Simulation summary

- Ba₂HfO₄ in I4/mmm, element: O, temperature: 1200, vacancies: 2: PET-MAD corrected by r2SCAN+U, by classical dynamics log₁₀ D*(O) (value or upper bound, 1200 K, 2% O vacancies, MD with a DFT-corrected MLIP) -8.19 cm²/s, log₁₀ σ_O (ionic, 1200 K, 2% of O sites vacant, value or upper limit) -2.63 log₁₀ of S/cm, Arrhenius activation energy of oxygen diffusivity with 2% of oxygen sites unoccupied from MD simulations using a DFT-corrected machine-learning potential 1.02 eV
- chlorine monofluoride in P2₁/c, at 4.5 GPa: HSE06+D3 distance from chlorine to the furthest atom in its first coordination sphere 1.626 angstrom, relative change in volume ΔV/V0 -25.18 %
- ZrAu5 in C2/m: r²SCAN volume 18 Å³ per atom
- AgScSn in F4̄3m: r²SCAN average Bader volume per Sc atom 12.7 Å³, average Bader volume per Ag atom 24.9 Å³, average Bader volume per Sn atom 30.5 Å³
- CdCl₆In₂Sr in R3, same cell size and shape as CaIn₂CdCl₆: GGA-PBEsol average nearest-neighbor distance ⟨dNN⟩ 2.698 angstrom, avg. NN distance at the Sr site (6 neighbors) 2.799 angstrom
- B₄MgOs₃ in Cmcm: r²SCAN average Mg Bader charge 1.67 e, average Os Bader charge -0.36 e, average B Bader charge -0.15 e
- NaCl(110) (Fm3̄m) grown on Sr₃Sn₂O₇(100) (Cmcm), coincidence cell 2: r2SCAN+rVV10 with HSE06 band edges valence-band edge of the film above that of the substrate -1.10 eV, conduction-band edge of the film above that of the substrate 1.45 eV
- C₂Ge₂Si₅Sn in R3m: PET-MAD-S 1.6 (machine-learned potential) shear modulus (VRH average) 37.91 GPa, Hill-averaged Young's modulus 99.68 GPa, elastic tensor component C11 127.0 GPa, elastic tensor component C12 40.72 GPa, elastic tensor component C13 82.37 GPa, elastic tensor component C33 194.6 GPa
- IrLaNaSr₂ in P4/mmm: GGA-PBEsol volume 39 Å³ per atom
- CuPt₃Sn₄Y₂ in P4̄m2: r²SCAN interband contribution to ε2 at 0.5 eV 38, interband contribution to ε2 at 0.75 eV 29, interband contribution to ε2 at 1 eV 22, interband contribution to ε2 at 1.25 eV 17, interband contribution to ε2 at 1.5 eV 15, interband contribution to ε2 at 2 eV 14
- FeGa₂Ti in P4/mmm: r²SCAN bare intraband plasma frequency ħω_p 2.50 eV, energy of the lowest plasmon mode 15.94 eV, localized surface plasmon resonance quality factor −ε1/ε2 at 633 nm 0.02, total solar absorptance of an opaque surface 45 %, VLT (10 nm film) 30 %, spectral width of the hyperbolic regime 0.00 eV
- ZnGa₂S₄(100) (I4̄) grown on ZnS(100) (F4̄3m): r2SCAN+rVV10 with HSE06 band edges valence-band edge of the film above that of the substrate -0.22 eV, conduction-band edge of the film above that of the substrate -0.05 eV
- F₆IrRbTl in P3̄1c: r²SCAN electron effective mass for density of states calculations 22 m₀, effective density of states at the conduction band edge at room temperature 2.6e+21 cm^-3, spacing of the two lowest conduction bands in the spin channel of the CBM 1.99 eV, mh 26 m₀, hole DOS mass mdh 17 m₀, valence band effective density of states Nv at room temperature 1.7e+21 cm^-3
- HfTe₄ in P2₁/m: r²SCAN bulk modulus B 15 GPa
- Ga₂I₈PbU in P2/m: r2SCAN+U largest local spin moment inside an integration sphere 2.14 Bohr magnetons
- Eu₂FGaO₃ in P4/nmm: HSE calculated direct band gap 1.42 eV